Task: estimate the r2SCAN meta-GGA result for the (110) surface of C15 ZrFe2 (Fd-3m) (ending in Fe over ZrFe).
Answer: work function 4.00 eV

Task: estimate the r2SCAN meta-GGA result for a (0001)-oriented Al5W surface (P6322, No. 182) (WAl2 termination above 3 Al).
Answer: work function 4.24 eV

Q: What does r2SCAN meta-GGA give for a (10-11)-oriented Ge3Ti2Zr3 surface (P63/mcm, No. 193)?
A: The work function is 3.41 eV.

Q: What does r2SCAN meta-GGA give for the (211) surface of Ca4Hg3Sb (Im-3m)?
A: The work function is 2.96 eV.

Q: What does HSE06 hybrid DFT give for a (010)-oriented Ag5Se6Sn surface (C2/m, No. 12) (11.6 Å film)?
A: The work function is 5.18 eV.

Task: estimate the r²SCAN+D3(BJ) result for a 2D slab of ordered Hf0.5Ti0.5Se1.75Te0.25 (Pm, No. 6) (2 layers) (remark: doubtful).
Answer: work function 5.33 eV

Q: What does r2SCAN meta-GGA give for a (010)-oriented Ca3O12V4Y surface (Pm, No. 6) (2 O termination above 2 V)?
A: The work function is 3.95 eV.

Q: What does r2SCAN meta-GGA give for a (211)-oriented Cu3Au-type Ir3Sc surface?
A: The work function is 4.37 eV.

Q: What does r2SCAN meta-GGA give for a (010)-oriented Ag2RuSc8 surface (C2/m, No. 12)?
A: The work function is 3.54 eV.

Task: estimate the r2SCAN meta-GGA result for a (001)-oriented B4Mo2NbW surface (Amm2, No. 38) (2 B termination above NbW).
Answer: work function 4.52 eV

Task: estimate the r2SCAN meta-GGA result for a (001)-oriented AlMnSi surface (I4mm, No. 107) (Si termination above Mn).
Answer: work function 4.39 eV

Task: estimate the DFT (PBEsol) result for a (10-10)-oriented As2BiY3 surface (P-3m1, No. 164) (7.2 Å film).
Answer: work function 3.73 eV

Q: What does r2SCAN meta-GGA give for a (001) slab of B2Mo5Si (T2) (Si termination above 2 Mo)?
A: The work function is 4.82 eV.

Task: estimate the r2SCAN meta-GGA result for a (110)-oriented Pd3Ti2 surface (Cmcm, No. 63) (Pd termination above Ti).
Answer: work function 4.13 eV

Task: estimate the r2SCAN meta-GGA result for a (121)-oriented Nb6Si5 surface (Ibam, No. 72).
Answer: work function 4.01 eV

Q: What does r2SCAN meta-GGA give for a (10-10)-oriented Hf6PtSb2 surface (P-62m, No. 189)?
A: The work function is 4.13 eV.

Task: estimate the r2SCAN meta-GGA result for a (001)-oriented GaMg2Pt2 surface (C2/c, No. 15).
Answer: work function 3.99 eV

Task: estimate the r2SCAN meta-GGA result for a (001)-oriented Ag4Sn4Y3 surface (Immm, No. 71) (a half layer of Y termination above YSn2).
Answer: work function 2.89 eV

Task: estimate the r²SCAN+rVV10 result for a (001)-oriented AgCuGeTe4Zn surface (I-4, No. 82) (2 Te termination above ZnGe).
Answer: work function 4.87 eV

Task: estimate the r2SCAN meta-GGA result for the (110) surface of BaB6 (Pm-3m) (ending in half a plane of BaB2 over 2 B).
Answer: work function 3.19 eV
In experiments on BaB6 (Pm-3m), the work function is 3.4 eV (thermionic emission).

Q: What does r2SCAN meta-GGA give for a (10-10)-oriented As2FeSc6 surface (P-62m, No. 189) (Sc termination above As)?
A: The work function is 3.22 eV.

Task: estimate the DFT (PBEsol) result for a (010) surface slab of CN (about 11 Å thick, with Si for the outermost C).
Answer: work function 5.29 eV

Q: What does r2SCAN meta-GGA give for a (10-10)-oriented Au2Th surface (P6/mmm, No. 191) (Au termination above Au)?
A: The work function is 4.22 eV.

Q: What does r2SCAN meta-GGA give for the (10-11) surface of MgZn3 (R-3m) (ending in Mg over Zn)?
A: The work function is 4.00 eV.

Task: estimate the r2SCAN meta-GGA result for a (20-21)-oriented InSn4 surface (P6/mmm, No. 191).
Answer: work function 4.20 eV

Q: What does r2SCAN meta-GGA give for a (110)-oriented Cr5Ge3 surface (I4/mcm, No. 140) (a half layer of Ge termination above Cr2Ge)?
A: The work function is 4.66 eV.

Q: What does r2SCAN meta-GGA give for a (01-18)-oriented Mo4Nb3 surface (R-3m, No. 166)?
A: The work function is 3.69 eV.

Task: estimate the r2SCAN meta-GGA result for a (101)-oriented orthorhombic C2Cr3 surface (C termination above Cr, Cr and CrC).
Answer: work function 4.23 eV

Q: What does r2SCAN meta-GGA give for a (0001)-oriented Pd2SnTi2 surface (R-3m, No. 166) (4.7 Å film)?
A: The work function is 4.26 eV.

Task: estimate the r2SCAN meta-GGA result for a (001)-oriented La3O3Sn surface (C2/m, No. 12) (La termination above O).
Answer: work function 3.02 eV

Q: What does r2SCAN meta-GGA give for a (211)-oriented Ir7Sc4Si6 surface (Im-3m, No. 229) (Si termination above 2 Si)?
A: The work function is 4.84 eV.

Task: estimate the HSE06 hybrid DFT result for a (110) surface slab of IrScYZn (about 10 Å thick, with Hf for the outermost Sc).
Answer: work function 3.51 eV